DFT results

| Formula | Space group | Method | Remark | Result |
|---|---|---|---|---|
| K2ScSbTe3S | Pm | DFT-PBEsol | - | ε(0) 21.6 |
| Ba3Fe2TeO9 | P63mc | r2SCAN+U | - | electron DOS mass mde 4.9 m_0; effective density of states in the conduction band at 300 K 2.7e+20 per cm³; splitting between the lowest CB and the next like-spin CB 0.12 eV; hole effective mass 6.4 m_0; mh* (DOS) 8.9 m_0; valence band effective density of states Nv at 300 K 6.7e+20 per cm³ |
| NaLaTa₂O₆ | Fm3̄m, #225 | MACE-MPA-0 (machine-learned potential) | without LO-TO splitting | ω_max(Γ) 785 cm^-1 |
| NiPdSi | P-62m | r2SCAN + SOC | The undoped crystal's own electrons and holes change the coefficient by 10 μV/K or more up to 10²¹ per cm³ at 300 K, up to 10²¹ at 600 K and up to 10²¹ at 900 K, and the second set's often at heavier doping and lower temperature too. Those values hang on the overlap, and on giving electrons and holes the same relaxation time | a-axis electrical conductivity per relaxation time σ/τ of the undoped material at 300 K 260 ×10¹⁸ per Ω m s; a-axis electrical conductivity per relaxation time σ/τ of the undoped material at 600 K 260 ×10¹⁸ per Ω m s; a-axis electrical conductivity per relaxation time σ/τ of the undoped material at 900 K 270 ×10¹⁸ per Ω m s; intrinsic electrical conductivity in the c direction divided by the relaxation time at 300 K 320 ×10¹⁸ per Ω m s; intrinsic electrical conductivity in the c direction divided by the relaxation time at 600 K 310 ×10¹⁸ per Ω m s; intrinsic electrical conductivity in the c direction divided by the relaxation time at 900 K 300 ×10¹⁸ per Ω m s |